Computed values

Zr<sub>5</sub>Mn<sub>4</sub>Cu in #123 / r²SCAN / V/N 19 A^3/atom
Ni3Au2Ga8 in Cmmm / r²SCAN / ρλ figure of merit along the worst transport axis 13.7 ×10⁻¹⁶ Ω m²
CoIr<sub>3</sub>Sb<sub>4</sub>Te<sub>4</sub> in #146, (0001) plane strained biaxially by +1.2% / r²SCAN / computed energy gap 0.7 eV
PdSe (001) in #84, terminated by 2 Se over 3 Pd / r²SCAN / E<sub>vac</sub> − E<sub>F</sub> 5.5 eV
MgAuZn in #6, with the lattice vectors of MgRhZn / WC / DOS near E<sub>F</sub> (about ±0.2 eV) 0.226 states/eV per atom
CaNiSn in #129 / HISS / computed energy gap 0.0 eV
ordered InAs<sub>0.8</sub>Sb<sub>0.2</sub> in #82, sheared by +1.2% between the [001] and [110] axes / PET-OMat-S (machine-learned potential) (remark: without LO-TO splitting) / highest-frequency Γ mode without LO–TO splitting 205 1/cm
Lu2AlGaW2O12 in P-3 / PBEsol / electron effective mass 1.14 m_e